First-principles data

Compound & Space group & System & Functional & Remark & Result \\
\hline
SnScAuTe3 & P21/m, no. 11 & electron transport & HSE06+SOC & - & maximum S²σ/τ at 300 K for abs(S) ≥ 100 μV/K 12 ×10¹⁰ W/(m K² s) \\
ScCu2YO2Se2 & P4mm, no. 99 & electron transport & r2SCAN+SOC & The undoped crystal's own electrons and holes change the coefficient by 10 μV/K or more up to 10¹⁸ per cm³ at 900 K, and the second set's often at heavier doping and lower temperature too. Those values hang on the gap, and on giving electrons and holes the same relaxation time. r2SCAN usually makes a gap too narrow. HSE06 gives these bands a gap of 2.10 eV & peak thermoelectric power factor per relaxation time at 300 K 7.4 ×10¹⁰ W/(m K² s); peak thermoelectric power factor per relaxation time at 600 K 17 ×10¹⁰ W/(m K² s); peak thermoelectric power factor per relaxation time at 900 K 26 ×10¹⁰ W/(m K² s) \\
BeHgS2 & Pna21, no. 33 & electron transport & HSE06+SOC & - & peak thermoelectric power factor per relaxation time at 300 K 2.1 ×10¹⁰ W/(m K² s); peak thermoelectric power factor per relaxation time at 600 K 5.6 ×10¹⁰ W/(m K² s); peak thermoelectric power factor per relaxation time at 900 K 9.8 ×10¹⁰ W/(m K² s) \\
SnHfO4 & I41md, no. 109 & electron transport & HSE06+SOC & - & peak thermoelectric power factor per relaxation time at 300 K 2.5 ×10¹⁰ W/(m K² s); peak thermoelectric power factor per relaxation time at 600 K 6.8 ×10¹⁰ W/(m K² s); peak thermoelectric power factor per relaxation time at 900 K 12 ×10¹⁰ W/(m K² s) \\
MoZnSr2O6 & Fm-3m, no. 225 & electron transport & HSE06+SOC & - & peak thermoelectric power factor per relaxation time at 300 K 21 ×10¹⁰ W/(m K² s); peak thermoelectric power factor per relaxation time at 600 K 45 ×10¹⁰ W/(m K² s); peak thermoelectric power factor per relaxation time at 900 K 54 ×10¹⁰ W/(m K² s) \\
Ba2GeS4 & Pnma, no. 62 & hole transport & HSE06+SOC & - & peak thermoelectric power factor per relaxation time at 300 K 13 ×10¹⁰ W/(m K² s); peak thermoelectric power factor per relaxation time at 600 K 32 ×10¹⁰ W/(m K² s); peak thermoelectric power factor per relaxation time at 900 K 44 ×10¹⁰ W/(m K² s) \\
y-Y2Si2O7 & - & hole transport & HSE06+SOC & - & peak thermoelectric power factor per relaxation time at 300 K 7.3 ×10¹⁰ W/(m K² s); peak thermoelectric power factor per relaxation time at 600 K 12 ×10¹⁰ W/(m K² s); peak thermoelectric power factor per relaxation time at 900 K 14 ×10¹⁰ W/(m K² s) \\
RuMg2Na2H8 & Pbam, no. 55 & electron transport & r2SCAN+SOC & - & peak thermoelectric power factor per relaxation time at 300 K 12 ×10¹⁰ W/(m K² s); peak thermoelectric power factor per relaxation time at 600 K 25 ×10¹⁰ W/(m K² s); peak thermoelectric power factor per relaxation time at 900 K 42 ×10¹⁰ W/(m K² s) \\
GaBa2LiS4 & P21/m, no. 11 & electron transport & HSE06+SOC & - & peak thermoelectric power factor per relaxation time at 300 K 3.1 ×10¹⁰ W/(m K² s); peak thermoelectric power factor per relaxation time at 600 K 8.7 ×10¹⁰ W/(m K² s); peak thermoelectric power factor per relaxation time at 900 K 16 ×10¹⁰ W/(m K² s) \\
ordered Hf0.25Zr0.75O2 & P1, no. 1 & hole transport & HSE06+SOC & - & peak thermoelectric power factor per relaxation time at 300 K 12 ×10¹⁰ W/(m K² s); peak thermoelectric power factor per relaxation time at 600 K 32 ×10¹⁰ W/(m K² s); peak thermoelectric power factor per relaxation time at 900 K 45 ×10¹⁰ W/(m K² s) \\
GeSe & R-3m, no. 166 & hole transport & r2SCAN+SOC & The undoped crystal's own electrons and holes change the coefficient by 10 μV/K or more up to 10¹⁹ per cm³ at 300 K, up to 10²⁰ at 600 K and up to 10²⁰ at 900 K, and the second set's often at heavier doping and lower temperature too. Those values, of which some even have their sign reversed, hang on the gap, and on giving electrons and holes the same relaxation time. r2SCAN usually makes a gap too narrow. HSE06 gives these bands a gap of 0.19 eV & peak thermoelectric power factor per relaxation time at 300 K 4.3 ×10¹⁰ W/(m K² s); peak thermoelectric power factor per relaxation time at 600 K 9.9 ×10¹⁰ W/(m K² s); peak thermoelectric power factor per relaxation time at 900 K 18 ×10¹⁰ W/(m K² s) \\
YScO3 & P63/mmc & electrons & r2SCAN+SOC & - & peak thermoelectric power factor per relaxation time at 300 K 19 ×10¹⁰ W/(m K² s); peak thermoelectric power factor per relaxation time at 600 K 38 ×10¹⁰ W/(m K² s); peak thermoelectric power factor per relaxation time at 900 K 56 ×10¹⁰ W/(m K² s) \\